CrI₆Ir (C2) | r2SCAN+U+rVV10 | in-plane hole effective mass 3.1 mₑ | m_h* (DOS) 1.8 mₑ | N_V (300 K) 6.2e+19 cm^-3 | spacing between the uppermost valence band and the next one of like spin 0.14 eV | depth of the opposite-spin valence-band top below the VBM 0.04 eV
Cl₆NiU (C2/m) | r2SCAN+U+rVV10 | in-plane hole effective mass 12 mₑ | m_h* (DOS) 14 mₑ | N_V (300 K) 1.3e+21 cm^-3 | spacing between the uppermost valence band and the next one of like spin 0.00 eV | depth of the opposite-spin valence-band top below the VBM 1.58 eV
Br₈Hg₂KRu (P1̄) | r2SCAN+rVV10 | in-plane hole effective mass 1.9 mₑ | m_h* (DOS) 3.5 mₑ | N_V (300 K) 1.7e+20 cm^-3 | spacing between the uppermost valence band and the next one of like spin 0.35 eV | depth of the opposite-spin valence-band top below the VBM 0.28 eV